| Crystal | Space group | Method | Result | experimental value |
|---|---|---|---|---|
| rhombohedral Li3BO3 | R3m, #160 | r2SCAN | density 2.08 g/cm³; cohesive energy 5.13 eV/atom | - |
| BaGeO3 | R-3 | vdW-DF3-opt2 | density 6.04 g/cm³; energy above competing phases 187 meV/atom | BaGeO3 (hexagonal): density = 4.73 g/cm³ |
| cubic Lu2HgTe4 | Fd-3m, #227 | r2SCAN+rVV10 | density 7.46 g/cm³; energy above competing phases 19 meV/atom; cohesive energy 3.98 eV/atom; states at Fermi level 0.03 per eV per atom | - |
| Be2As2O7 | P1 | r2SCAN+rVV10 | density 3.56 g/cm³; cohesive energy 5.00 eV/atom | - |
| cubic Hf3ScN4 | Pm-3m, #221 | PBEsol | density 11.75 g/cm³; mean distance to the nearest neighbour 2.240 Å; lattice constant a 4.481 Å; mean distance from Hf to its 6 nearest neighbours 2.240 Å; mean distance from Sc to its 6 nearest neighbours 2.240 Å | - |
| Li16Nb2ON8 | R-3 | r2SCAN | density 2.74 g/cm³; cohesive energy 3.96 eV/atom | - |
| orthorhombic Li2BeSiS4 | Pmn2_1, #31 | r2SCAN | density 2.09 g/cm³; energy above competing phases 27 meV/atom; cohesive energy 4.13 eV/atom | - |
| Nd5GaSb3 | P63/mcm | r2SCAN | density 7.48 g/cm³; energy above competing phases 42 meV/atom; states at Fermi level 0.72 per eV per atom | - |
| cubic Tl3NbS4 | I-43m, #217 | r2SCAN+rVV10 | density 6.22 g/cm³; energy above competing phases -38 meV/atom; cohesive energy 4.04 eV/atom | - |
| SmNi2Zn | Pmma | PBE | density 8.18 g/cm³; energy above competing phases -16 meV/atom; states at Fermi level 0.77 per eV per atom | - |
| antifluorite Be2B | - | r2SCAN | density 2.01 g/cm³; energy above competing phases 106 meV/atom; cohesive energy 4.54 eV/atom; states at Fermi level 0.24 per eV per atom | density = 1.89 g/cm³ (theoretical density) |
| trigonal Si2B11O10S7 | P-3, #147 | r2SCAN+rVV10 | density 2.38 g/cm³; cohesive energy 5.96 eV/atom | - |
| orthorhombic Sr2BN2Cl | Pnma, #62 | r2SCAN+rVV10 | density 3.51 g/cm³; energy above competing phases -25 meV/atom; cohesive energy 5.27 eV/atom | Sr2BN2Cl (orthorhombic): density = 3.48 g/cm³ (X-ray density) |
| trigonal CaZn2P2 | P-3m1, #164 | r2SCAN+rVV10 | density 4.11 g/cm³; cohesive energy 3.38 eV/atom | - |
| orthorhombic Mo2Cl7 | Cmm2, #35 | r2SCAN+U+rVV10 | density 2.97 g/cm³; energy above competing phases 83 meV/atom; states at Fermi level 0.23 per eV per atom | - |
| orthorhombic SiH3Br | Cmc2_1, #36 | PBE+D3 | density 2.16 g/cm³ | - |
| BaSiC | P4/nmm | r2SCAN+rVV10 | density 3.67 g/cm³; energy above competing phases 740 meV/atom; cohesive energy 4.58 eV/atom | - |
| ThNi2Zn3 | P6/mmm | r2SCAN | density 9.61 g/cm³; energy above competing phases -44 meV/atom; cohesive energy 3.67 eV/atom; states at Fermi level 0.73 per eV per atom | - |
| trigonal Li2RuZn3 | P-3m1, #164 | r2SCAN | density 6.37 g/cm³; cohesive energy 2.48 eV/atom; states at Fermi level 0.31 per eV per atom | - |
| cubic ScRh4Zn3 | Im-3m, #229 | r2SCAN | density 9.70 g/cm³; cohesive energy 4.42 eV/atom; states at Fermi level 0.39 per eV per atom | - |
| orthorhombic IrSeBr | Pnma, #62 | r2SCAN+rVV10 | density 8.66 g/cm³; cohesive energy 4.24 eV/atom | - |
| tetragonal GdAl4 | I4/mmm, #139 | r2SCAN | density 4.41 g/cm³; energy above competing phases 93 meV/atom; cohesive energy 3.95 eV/atom; states at Fermi level 0.50 per eV per atom | GdAl4 (phase not stated): density = 4.568 g/cm³ (X-ray density) |
| tetragonal Ti5SiTe2 | I4/mcm, #140 | r2SCAN | density 6.32 g/cm³; cohesive energy 4.75 eV/atom; states at Fermi level 1.00 per eV per atom | - |
| rhombohedral LiAsF6 | R-3, #148 | r2SCAN+rVV10 | density 3.70 g/cm³; energy above competing phases -141 meV/atom; cohesive energy 3.88 eV/atom | - |